Simulation summary

| Crystal | Symmetry | Method | Remark | Result |
|---|---|---|---|---|
| IrPdZnAl | P4mm | r2SCAN | - | field gradient Vzz (Pd) -2.19 ×10²¹ V/m²; field gradient's asymmetry (Pd) 0.00; quadrupole coupling size (Pd) 35.0 MHz; highest NQR line (Pd) 10.5 MHz; field gradient Vzz (Zn) 0.54 ×10²¹ V/m²; field gradient's asymmetry (Zn) 0.00 |
| Ta₂Ru₅Si | Pbam | r2SCAN | metallic, and in good metals electrons carry most of the heat | bulk over shear modulus 2.17; longitudinal sound speed 5.98 km/s; transverse sound speed 3.19 km/s; mean sound speed 3.57 km/s; Debye temperature 438 K; minimum lattice thermal conductivity 1.2 W/(m K) |